{"compound": "monoclinic Al2B2N3As(010) surface", "space_group": "Cm, monoclinic", "system": "6.6 Å thin film", "method": "DFT (r2SCAN)", "computed energy gap [eV]": 1.20}
{"compound": "monoclinic Cs2Ge3Cl8", "space_group": "C2/m, monoclinic", "method": "hybrid DFT (HSE06)", "computed energy gap [eV]": 3.69}
{"compound": "orthorhombic BaSrMg2SeS3", "space_group": "Pmm2, orthorhombic", "method": "DSH", "computed energy gap [eV]": 3.67}
{"compound": "Pa2O2Se2S", "space_group": "R-3m", "method": "hybrid DFT (HSE06)", "computed energy gap [eV]": 1.23}
{"compound": "monoclinic Li3Mn2PuS6", "space_group": "C2/m, monoclinic", "method": "DFT (r2SCAN)", "computed energy gap [eV]": 0.00}
{"compound": "monoclinic La4RhPt2", "space_group": "C2/m, monoclinic", "method": "DFT (r2SCAN)", "computed energy gap [eV]": 0.00}
{"compound": "tetragonal Al2SnSe", "space_group": "I-42d, tetragonal", "system": "(110)-plane biaxial strain: +2%", "method": "evGW0@r²SCAN", "computed energy gap [eV]": 1.52}
{"compound": "monoclinic WSnS2Se2", "space_group": "Cm, monoclinic", "system": "2D form, 3 layers thick", "method": "r²SCAN-L", "computed energy gap [eV]": 0.00}
{"compound": "Ba3MgSb2O9", "space_group": "P63/mmc", "method": "HSEsol", "computed energy gap [eV]": 5.10}
{"compound": "monoclinic C13H15NO4S", "space_group": "P2_1, monoclinic", "method": "hybrid DFT (HSE06)", "computed energy gap [eV]": 4.44}
{"compound": "barysilite (Pb8MnSi6O21)", "method": "hybrid DFT (HSE06)", "computed energy gap [eV]": 3.76}
{"compound": "trigonal BiPtSbO6", "space_group": "P-31c, trigonal", "method": "hybrid DFT (HSE06)", "computed energy gap [eV]": 2.81}